Calculated properties

double perovskite CaO$_{6}$Sr$_{2}$Te, electron carriers; HSE06+SOC; thermopower at 900 K for a doping level of 1e+18 cm⁻³ -549 μV/K; thermopower at 900 K for a doping level of 1e+19 cm⁻³ -352 μV/K; thermopower at 900 K for a doping level of 1e+20 cm⁻³ -171 μV/K; thermopower at 900 K for a doping level of 1e+21 cm⁻³ -81 μV/K
bismuth tin selenide (Bi$_{2}$Sn$_{6}$Se$_{9}$) (space group Cmcm, #63); r2SCAN+rVV10 shifted to the HSE06 gap; theoretical absorption onset energy minus bandgap 0.10 eV; photon energy hν at the 10 per micron onset of direct absorption 1.16 eV; direct absorption coefficient at 589 nm 79 per μm; ideal solar cell efficiency η (thickness L = 0.5 μm, direct absorption) 6.8 %
La3B2N4 (space group Immm), neutral N vacancy, N-rich; r²SCAN; formation energy before relaxation 3.47 eV
V4WPt5 (space group P4/mmm); r²SCAN; C11 495 GPa; C12 15.8 GPa; C13 141 GPa; C33 411 GPa; C44 159 GPa; C66 62.9 GPa
mercury hafnium chloride (Hg$_{2}$HfCl$_{5}$) (space group P$\bar{1}$, #2); r2SCAN+rVV10; abs. cross section per particle volume (small sphere in water, 400–700 nm) 4.8 μm²/μm³; abs. cross section per particle volume (small sphere in water, 700–1350 nm) 15 μm²/μm³
diamond cubic Si, chromium-boron pair (Cr$_{\mathrm{i}}$–B$_{\mathrm{Si}}$); HSE06 (remark: shallow levels aren't counted); highest charge state in which the defect is stable 1 e; lowest stable net charge 0 e
Na3Sc3UTe8 (sodium scandium uranium telluride) (space group R-3m, rhombohedral); r2SCAN+rVV10; separation of the two highest valence bands in the VBM spin channel 0.34 eV
iron cobalt zinc carbide (Fe$_{2}$Co$_{4}$Zn$_{2}$C) (space group I4/mmm, #139); r²SCAN; plasma energy 3.63 eV; √⟨v_F²⟩ 4.71 ×10⁵ m/s; ρλ 19.9 ×10⁻¹⁶ Ω m²; lowest free-carrier plasma energy 3.44 eV; largest principal plasma frequency 3.99 eV; best-axis ρλ 15.7 ×10⁻¹⁶ Ω m²
Bi$_{4}$S$_{3}$Se$_{3}$ (space group Pmc2$_{1}$, #26); r2SCAN+rVV10; compression modulus 36 GPa
calcium aluminum oxide (Ca$_{11}$Al$_{14}$O$_{32}$) (space group C2, #5), chlorine on the oxygen site (Cl$_{\mathrm{O}}$), site 4c at 0.22 0.3 0.63; r2SCAN with HSE06 band edges (remark: further charges may be stable); (+/-) charge transition level above the VBM 4.10 eV; (+/-) charge transition level below the CBM 0.79 eV
hafnium telluride (HfTe$_{5}$) (space group Cmcm, #63), vanadium on the hafnium site, 1 in 6; LDA; net magnetic moment of the simulation cell (spin only) 0.980 μ_B; highest spin moment of any atom 1.122 μ_B
rubidium chromium hydride (Rb$_{2}$CrH$_{5}$) (space group P4/mmm, #123); r²SCAN; shear elastic modulus 14.2 GPa; Young's modulus (Y) 34.7 GPa; lateral contraction ratio ν 0.22; mass density 2.62 g/cm^3; B 19.9 GPa; universal anisotropic index 1.0